Q: What does r2SCAN + spin-orbit coupling give for Gd₂GeBr₂ (P3̄m1)?
A: The orbital moments (spins along a, Gd) is 0.009 μB.

Q: What does r2SCAN + spin-orbit coupling give for the scandium hafnium manganese antimonide Sc₃Hf₃MnSb₂ (P6̄2m)?
A: The orbital moments (spins along c, Hf) is -0.002 μB and the orbital moments (spins along a, Hf) is -0.002 μB.

Task: estimate the r2SCAN + spin-orbit coupling result for BiCr2TaO8 (Cmmm).
Answer: orbital moments (spins along b, Cr) -0.035 μB and orbital moments (spins along c, Cr) -0.036 μB

Task: estimate the r2SCAN + spin-orbit coupling result for the copper indium chromium sulfide CuInCrS₄ (Imma).
Answer: orbital moments (spins along a, Cu) 0.032 μB and orbital moments (spins along c, Cu) 0.026 μB

Task: estimate the r2SCAN + spin-orbit coupling result for the magnesium chromium oxide MgCrO₃ (Pnma).
Answer: orbital moments (spins along a, Cr) -0.034 μB

Task: estimate the r2SCAN + spin-orbit coupling result for intermetallic TiAgAl (Imma).
Answer: orbital moments (spins along a, Ag) 0.005 μB and orbital moments (spins along b, Ag) 0.003 μB

Q: What does r2SCAN + spin-orbit coupling give for FeIr8 (I4/mmm)?
A: The orbital moments (spins along a, Fe) is 0.090 μB.

Task: estimate the r2SCAN + spin-orbit coupling result for intermetallic Co₂Ni₃Ir (Cmmm).
Answer: orbital moments (spins along b, Co) 0.067 μB and orbital moments (spins along c, Co) 0.088 μB

Task: estimate the r2SCAN + spin-orbit coupling result for intermetallic Hf₃Co₂Rh (P4/mmm).
Answer: orbital moments (spins along c, Co) 0.067 μB, orbital moments (spins along c, Rh) 0.003 μB and orbital moments (spins along a, Co) 0.068 μB

Task: estimate the r2SCAN + spin-orbit coupling result for Cs2K4Fe2O5 (C2/m).
Answer: orbital moments (spins along b, Fe) 0.038 μB and orbital moments (spins along [1 0 0.91], Fe) 0.030 μB

Task: estimate the r2SCAN + spin-orbit coupling result for intermetallic BaLa₂Ni₉ (R3̄m).
Answer: orbital moments (spins along c, La) -0.003 μB and orbital moments (spins along a, La) -0.003 μB

Q: What does r2SCAN + spin-orbit coupling give for intermetallic W₂MnFe₃ (R3̄m)?
A: The orbital moments (spins along c, Mn) is 0.030 μB, the orbital moments (spins along c, Fe) is 0.073 μB, the orbital moments (spins along a, W) is -0.009 μB and the orbital moments (spins along a, Fe) is 0.084 μB.

Q: What does r2SCAN + spin-orbit coupling give for intermetallic Hf₃Mn₂Cu (P4/mmm)?
A: The orbital moments (spins along c, Mn) is -0.067 μB and the orbital moments (spins along a, Mn) is -0.029 μB.

Task: estimate the r2SCAN + spin-orbit coupling result for CaTi2O4-type magnesium chromite.
Answer: orbital moments (spins along c, Cr) -0.025 μB

Q: What does r2SCAN + spin-orbit coupling give for KBaRhO3 (C2/m)?
A: The orbital moments (spins along [0 1 0.01], Rh) is 0.152 μB.

Q: What does r2SCAN + spin-orbit coupling give for V4Fe3Co (P4/mmm)?
A: The orbital moments (spins along c, Co) is 0.035 μB and the orbital moments (spins along a, Co) is 0.037 μB.

Q: What does r2SCAN + spin-orbit coupling give for intermetallic ZrMnRh₂ (Fm3̄m)?
A: The orbital moments (spins along a, Mn) is 0.008 μB and the orbital moments (spins along a, Rh) is 0.022 μB.

Q: What does r2SCAN + spin-orbit coupling give for intermetallic TiMnCu₄In₂ (P4/mmm)?
A: The orbital moments (spins along c, Ti) is -0.002 μB and the orbital moments (spins along a, Ti) is -0.005 μB.

Task: estimate the r2SCAN + spin-orbit coupling result for the titanium vanadium indium nitride Ti₃VIn₂N₂ (P3m1).
Answer: orbital moments (spins along [0.50 1 0.07], V) -0.015 μB

Q: What does r2SCAN + spin-orbit coupling give for W2CrIr9 (P4/mmm)?
A: The orbital moments (spins along c, W) is -0.029 μB, the orbital moments (spins along c, Cr) is 0.100 μB, the orbital moments (spins along a, W) is -0.020 μB and the orbital moments (spins along a, Cr) is 0.062 μB.

Q: What does r2SCAN + spin-orbit coupling give for the magnesium iron cobalt germanide Mg₂FeCoGe₂ (Ibam)?
A: The orbital moments (spins along c, Co) is 0.083 μB and the orbital moments (spins along a, Co) is 0.065 μB.

Q: What does r2SCAN + spin-orbit coupling give for the silver bismuth zinc fluoride Ag₂BiZnF₈ (P2/m)?
A: The orbital moments (spins along b, Ag) is 0.042 μB and the orbital moments (spins along [0.19 0 1], Ag) is 0.058 μB.

Q: What does r2SCAN + spin-orbit coupling give for the manganese titanium sulfide Mn₃Ti₃S₈ (R3̄m)?
A: The orbital moments (spins along c, Ti) is -0.007 μB and the orbital moments (spins along a, Ti) is -0.010 μB.

Q: What does r2SCAN + spin-orbit coupling give for intermetallic Nb₃Fe₈Ni (R3m)?
A: The orbital moments (spins along c, Ni) is 0.087 μB and the orbital moments (spins along a, Ni) is 0.094 μB.

Task: estimate the r2SCAN + spin-orbit coupling result for the tantalum iron boride Ta₂Fe₆B (I4/mmm).
Answer: orbital moments (spins along c, B) 0.002 μB and orbital moments (spins along a, B) 0.003 μB

Q: What does r2SCAN + spin-orbit coupling give for intermetallic Hf₂Co₃ (Cmce)?
A: The orbital moments (spins along c, Hf) is -0.002 μB.

Q: What does r2SCAN + spin-orbit coupling give for bcc chromium metal?
A: The orbital moments (spins along a, Cr) is -0.013 μB.

Q: What does r2SCAN + spin-orbit coupling give for the iron cobalt nickel nitride FeCo₂NiN (P4/mmm)?
A: The orbital moments (spins along c, Ni) is 0.055 μB, the orbital moments (spins along c, N) is 0.003 μB and the orbital moments (spins along a, Co) is 0.057 μB.

Q: What does r2SCAN + spin-orbit coupling give for intermetallic Ti₂Ta₂Co (I4/mmm)?
A: The orbital moments (spins along c, Co) is 0.054 μB, the orbital moments (spins along a, Ta) is 0.003 μB and the orbital moments (spins along a, Co) is 0.055 μB.

Q: What does r2SCAN + spin-orbit coupling give for the manganese tin vanadium fluoride MnSnVF₆ (P3̄1c)?
A: The orbital moments (spins along c, V) is -0.028 μB and the orbital moments (spins along [1 −1 0], V) is -0.027 μB.

Task: estimate the r2SCAN + spin-orbit coupling result for the manganese cobalt arsenide MnCoAs (Pnma).
Answer: orbital moments (spins along b, Co) 0.032 μB

Q: What does r2SCAN + spin-orbit coupling give for the lanthanum iron rhenium oxide La₅FeRe₃O₁₆ (P1̄)?
A: The orbital moments (spins along [0.47 0.46 1], Fe) is 0.048 μB and the orbital moments (spins along [1 0.66 −0.18], Fe) is 0.042 μB.